{"formula": "MoRu3", "sg": "P6_3/mmc, hexagonal", "xc": "r2SCAN", "ρ_calc [g/cm3]": 11.86, "decomposition energy (negative if stable) [meV per atom]": -20, "energy of cohesion [eV per atom]": 6.18, "electronic density of states at the Fermi level N(E_F) [per eV per atom]": 0.98}
{"formula": "Nb4CoSi", "sg": "P4/mcc, tetragonal", "xc": "PBEsol", "ρ_calc [g/cm3]": 8.14, "decomposition energy (negative if stable) [meV per atom]": 28, "electronic density of states at the Fermi level N(E_F) [per eV per atom]": 0.95}
{"formula": "RbKSbOF5", "sg": "Cm", "xc": "r²SCAN+rVV10", "ρ_calc [g/cm3]": 4.20, "energy of cohesion [eV per atom]": 4.00}
{"formula": "LiAgO", "sg": "I4/mmm, tetragonal", "xc": "r2SCAN", "ρ_calc [g/cm3]": 5.48, "decomposition energy (negative if stable) [meV per atom]": -7, "energy of cohesion [eV per atom]": 3.54}
{"formula": "Sc2Mg2Zr", "sg": "I4/mmm, tetragonal", "xc": "r2SCAN", "ρ_calc [g/cm3]": 3.25, "decomposition energy (negative if stable) [meV per atom]": 2, "energy of cohesion [eV per atom]": 3.47, "electronic density of states at the Fermi level N(E_F) [per eV per atom]": 0.76}
{"formula": "Ti2Sn", "sg": "P-62m, hexagonal", "xc": "r²SCANh", "ρ_calc [g/cm3]": 6.25, "decomposition energy (negative if stable) [meV per atom]": 106}
{"formula": "La2AcTaNb2O12", "sg": "Cc", "xc": "r2SCAN", "ρ_calc [g/cm3]": 7.07, "decomposition energy (negative if stable) [meV per atom]": 23, "energy of cohesion [eV per atom]": 7.12}
{"formula": "hexagonal Bi2Ge2Te5", "sg": "P-3m1", "xc": "rev-vdW-DF2", "ρ_calc [g/cm3]": 7.09, "decomposition energy (negative if stable) [meV per atom]": 8, "measured": "density 7.244 g/cm³ (trigonal, calculated from lattice parameters)"}
{"formula": "SiAlYTiON glass (22.7 at.% Si, 11.2 at.% Al, 2.7 at.% Y, 1.9 at.% Ti, 44.3 at.% O and 17.2 at.% N)", "xc": "a learned potential", "volumetric mass density [g/cm3]": 2.911, "atomic number density ρ_0 [atoms/nm³]": 78.953, "average cation coordination number": 4.279}
{"formula": "gallium antimonate (GaSbO4)", "sg": "Cmmm, orthorhombic", "xc": "r2SCAN", "ρ_calc [g/cm3]": 6.53, "decomposition energy (negative if stable) [meV per atom]": -100, "energy of cohesion [eV per atom]": 4.54, "measured": "GaSbO4 (tetragonal, P42/mnm): density 6.57 g/cm³ (powder, from lattice parameters, X-ray density)"}
{"formula": "P8Te3", "sg": "R-3m, rhombohedral", "xc": "r²SCAN+D4", "ρ_calc [g/cm3]": 4.58, "decomposition energy (negative if stable) [meV per atom]": 218, "electronic density of states at the Fermi level N(E_F) [per eV per atom]": 0.34}
{"formula": "glassy Cu–Zr–Zn–Si (31 at.% Cu, 27 at.% Zr, 26 at.% Zn and 16 at.% Si)", "xc": "r2SCAN", "remark": "a learned potential made the glass; some cells are partly ordered", "density d [g/cm3]": 6.97}